Ge2Ni9Ti8 [P-6m2, #187] by r2SCAN meta-GGA → density 7.04 g/cc, decomposition energy (negative if stable) 68 meV per atom, atomization energy per atom 5.04 eV atom⁻¹, Fermi-level density of states 0.81 per eV per atom
Ca3Gd2Pb3 [P63/mcm, #193] by r2SCAN+rVV10 → density 6.90 g/cc, decomposition energy (negative if stable) 11 meV per atom, atomization energy per atom 3.77 eV atom⁻¹, Fermi-level density of states 0.10 per eV per atom
AuCr2Pt [Cmmm, #65] by DFT (PBE) → density 13.65 g/cc, decomposition energy (negative if stable) 51 meV per atom, atomization energy per atom 4.32 eV atom⁻¹, Fermi-level density of states 0.62 per eV per atom
AgCl7Ta [P-1, #2] by r2SCAN+rVV10 → density 3.92 g/cc, decomposition energy (negative if stable) 54 meV per atom, atomization energy per atom 3.54 eV atom⁻¹, Fermi-level density of states 0.07 per eV per atom
As4CsIO6 [P6/mmm, #191] by vdW-DF3-opt2 → density 4.57 g/cc, decomposition energy (negative if stable) -47 meV per atom
c-BN, +0.5% isotropic strain within the (001) plane by DFT (PBEsol) → density 3.485 g/cc, average nearest-neighbor distance 1.566 Å, shortest N–neighbor distance in the first coordination shell 1.566 Å, longest N–neighbour distance in the first coordination sphere 1.566 Å, ε⊥ (normal to the (001) plane) -0.230 %; vs expt.: unstrained BN (zincblende, F-43m): density 3.45 g/cm³ (298 K)
SrPtP [P63/mmc] by r2SCAN meta-GGA → density 7.90 g/cc, decomposition energy (negative if stable) 18 meV per atom, atomization energy per atom 4.86 eV atom⁻¹, Fermi-level density of states 0.49 per eV per atom
hexagonal BaS3Ti [P63/mmc, #194] by r2SCAN+rVV10 → density 4.10 g/cc, atomization energy per atom 5.24 eV atom⁻¹, Fermi-level density of states 0.063 per eV per atom
Ag2SrZrO4 [C2/m] by DFT (PBE) → density 5.55 g/cc, decomposition energy (negative if stable) 61 meV per atom, atomization energy per atom 5.20 eV atom⁻¹
BPS3 [P213] by r2SCAN+rVV10 → density 1.73 g/cc, atomization energy per atom 4.13 eV atom⁻¹
LiOH·H2O [C2/m, #12] by r2SCAN+D4 → density 1.57 g/cc, decomposition energy (negative if stable) -20 meV per atom; vs expt.: density 1.5 g/cm³
O2Sb2Te [Fmm2, #42] by r2SCAN meta-GGA → density 5.85 g/cc, atomization energy per atom 3.48 eV atom⁻¹